crystal  space group  case  method  remark  result
Pd₃Se₂  R32, #155  -  r²SCAN  -  E_form -0.32 eV/atom
GaZr  P4/mmm, #123  -  PBEsol  -  electronic DOS in a window of about ±0.2 eV centered on the Fermi energy 0.654 states/eV per atom; average electron speed at the Fermi level 5.568 10⁵ m/s; unscreened plasma energy averaged over polarisation directions 5.938 eV; in-plane Drude plasma frequency 6.421 eV; Drude ħω_p (c-axis component) 4.828 eV; directionally averaged resistivity–mean free path product 9.133 10⁻¹⁶ Ω m²
Sr₂BaO₃  P3̄m1, #164  Li at the Sr position (LiSr), under the most favorable growth conditions for the defect  r2SCAN with HSE06 band edges  further charges may be stable  formation energy E_f of the defect with charge +1 for a Fermi level at the top of the valence band 1.48 eV; formation energy E_f of the defect with charge 0 for a Fermi level at the top of the valence band 1.85 eV; formation energy E_f of the defect with charge -1 for a Fermi level at the top of the valence band 2.85 eV
AlHg₂AgTe₄  I4̄2m, #121  Hg vacancy defect (VHg)  r2SCAN+rVV10 with HSE06 band edges  -  (0/2−) defect level above the top of the valence band 0.19 eV; (0/2−) defect level below the bottom of the conduction band 0.78 eV
Rh₃Tl₂LiF₁₂  R3̄m, #166  -  r²SCAN  -  formation energy relative to the convex hull 18 meV atom⁻¹; cohesive energy per atom 3.82 eV/atom; density 5.87 g/cm^3; SOC-corrected formation energy -1.988 eV/atom
Nb4NiGe  I422  (310) surface, no spin  r²SCAN  -  work function 4.05 eV
Ga₂CuRu  P4/mmm, #123  with the lattice vectors of RuIrGa₂  LDA (VWN)  doubtful  average electron speed at the Fermi level 5.244 10⁵ m/s
UPr₂Se₅  Pnma, #62  (110) slab, outermost layer Se, subsurface Se, Se, Se and 2 Pr  r2SCAN+rVV10  4f levels left out  mean in-plane tensile surface stress 0.8 N/m